Computed values

[PET-OMat-S (machine-learned potential)] orthorhombic CoNiGeSi in Pmc2_1, No. 26: cell volume = 101.5 Å³, number of atoms in the cell = 8
[DFT (r2SCAN)] orthorhombic TiAlGe in Cmcm, No. 63: cell volume = 188.4 Å³, number of formula units Z = 4
[DFT (r2SCAN)] rhombohedral Mo2N in R-3m, No. 166: cell volume (hexagonal axes, Z = 3) = 107.5 Å³, volume per atom = 11.95 Å³
[r2SCAN+D3(BJ)] monoclinic CCl3F3Ge in C2/m, No. 12: cell volume (Z = 4) = 693.4 Å³, volume per atom = 21.67 Å³
[DFT-PBEsol] cubic MgSc2Ga in Fm-3m, No. 225: cell volume = 314.2 Å³, number of formula units Z = 4
[DFT (r2SCAN)] triclinic Pt8Zr33N30 in P-1, No. 2: cell volume (Z = 1) = 915.2 Å³, volume per atom = 12.89 Å³
[DFT (LDA)] NiAl2 in P-3m1: cell volume = 38.78 Å³, number of formula units Z = 1
[BEEF-vdW] anosovite-type Ta3N5: cell volume (Z = 4) = 417.0 Å³, volume per atom = 13.03 Å³
[PET-OMAD-S (machine-learned potential)] orthorhombic Zr2ZnIn in Pmmm, No. 47: cell volume (4 atoms) = 78.14 Å³
[MACE-MPA-0 (machine-learned potential)] orthorhombic Ti4CoAl7 in Imm2, No. 44: cell volume (24 atoms) = 366.3 Å³
[rev-vdW-DF2] tetragonal CdSn3O4 in P4mm, No. 99: cell volume (8 atoms) = 144.3 Å³, volume per atom = 18.04 Å³
[PET-OMat-S (machine-learned potential)] MgEr in Pm-3m: cell volume (Z = 1) = 53.03 Å³
[DFT (r2SCAN)] Y6Al2C in Fm-3m: cell volume (Z = 4) = 914.1 Å³
[MACE-MPA-0 (machine-learned potential)] HfTi2NiSi4 in Pm: cell volume = 117.0 Å³, number of formula units Z = 1
[MACE-MPA-0 (machine-learned potential)] tetragonal ZrPd4Zn5 in P4/mmm, No. 123: cell volume = 152.8 Å³, number of formula units Z = 1
[MACE-MPA-0 (machine-learned potential)] rhombohedral perovskite BiAlO3: cell volume (hexagonal axes) = 348.5 Å³, number of atoms in the cell = 30, volume per atom = 11.62 Å³
[DFT-PBEsol] triclinic Cs2TeSeS4 in P1, No. 1: cell volume = 263.6 Å³, number of formula units Z = 1
[hybrid DFT (HSE06)] tetragonal K2SBrCl5 in I4mm, No. 107: cell volume = 495.4 Å³, number of atoms in the cell = 18, volume per atom = 27.52 Å³
[DFT-PBEsol] HgCd2Te3 in P3m1: cell volume (6 atoms) = 206.2 Å³, volume per atom = 34.36 Å³
[optPBE-vdW] cubic SrPt2 in Fd-3m, No. 227: cell volume (24 atoms) = 495.1 Å³
[r2SCAN+rVV10] rhombohedral LiAg2YBr6 in R-3, No. 148: cell volume (hexagonal axes, 30 atoms) = 805.8 Å³, volume per atom = 26.86 Å³
[DFT (r2SCAN)] hexagonal LaRh3Be2 in P6/mmm, No. 191: cell volume = 88.02 Å³, number of formula units Z = 1
[DFT (r2SCAN)] cubic Tm4Ru3Zn in Im-3m, No. 229: cell volume (Z = 2) = 305.0 Å³
[vdW-DF-cx] InAu2Sb in P-6m2: cell volume (4 atoms) = 91.52 Å³, volume per atom = 22.88 Å³
[DFT-PBEsol] Al2SiO5 in Cmcm: cell volume (32 atoms) = 297.6 Å³
[DFT (r2SCAN)] Y2RhH2 in I4/mmm: cell volume (Z = 2) = 150.4 Å³
[DFT (r2SCAN)] orthorhombic ordered Ba1.5Sr0.5Zn4AlSn3 in Fmm2, No. 42: cell volume = 1941 Å³, number of atoms in the cell = 80, volume per atom = 24.26 Å³
[DFT-PBEsol] orthorhombic MnFePtCo5 in Pmmm, No. 47: cell volume (8 atoms) = 89.92 Å³
[DFT (r2SCAN)] trigonal TiTaN in P3m1, No. 156: cell volume (Z = 1) = 38.31 Å³
[PET-OMat-S (machine-learned potential)] FePdOSe in Pm (remark: doubtful): cell volume (8 atoms) = 129.0 Å³
[DFT (r2SCAN)] tetragonal TaW10Mo3As in P4mm, No. 99: cell volume = 479.1 Å³, number of atoms in the cell = 30
[MACE-MPA-0 (machine-learned potential)] orthorhombic FeRhCo4 in Amm2, No. 38: cell volume = 141.6 Å³, number of formula units Z = 2